Calculated properties

AuLaPd2 (space group P4/mmm, no. 123)
functional: r²SCAN
plasma energy ħω_p: 3.82 eV
Fermi velocity vF (rms): 6.90 ×10⁵ m/s
ρλ: 25.6 ×10⁻¹⁶ Ω m²
ωp,min: 3.82 eV
plasma frequency along the direction where it is highest: 3.84 eV
best-axis ρλ: 25.3 ×10⁻¹⁶ Ω m²

AgAl3As2Se2 (space group P-4m2, no. 115)
functional: r²SCAN
band gap pressure coefficient: 64.1 meV/GPa
calculated dE_g/d ln V: -4.26 eV
calculated logarithmic volume derivative of the minimum direct bandgap: -4.26 eV
modulus of hydrostatic compression: 66.4 GPa

C3Ge5 (space group R3m, no. 160)
functional: MACE-MPA-0 (machine-learned potential)
C44: 12.79 GPa
Poisson's ratio (Voigt–Reuss–Hill average): 0.298

As2B3Na3O9 (space group P2_1/c, no. 14)
functional: r2SCANh
formation enthalpy: -1.98 eV per atom

Cu4Dy4Rb2S9 (space group C2/m, no. 12)
functional: HSE06
remark: 4f levels left out
calculated bandgap: 1.83 eV

FeNi5Pt2 (space group Pbam, no. 55)
functional: r²SCAN
abs(m_spin) on Fe (SOC): 3.29 μB
abs(m_spin) on Ni (SOC): 0.89 μB
abs(m_spin) on Pt (SOC): 0.38 μB
net spin moment μS from a spin-orbit calculation: 8.03 μB per formula unit

MgCu4Sn-type MgNi4Y
functional: r2SCAN with spin–orbit coupling
orbital moment of Ni for a-axis magnetisation: 0.012 μB

AsNiV (space group Pnma, no. 62)
functional: r²SCAN
d ln M/d ln V: 1.72
modulus of hydrostatic compression: 152 GPa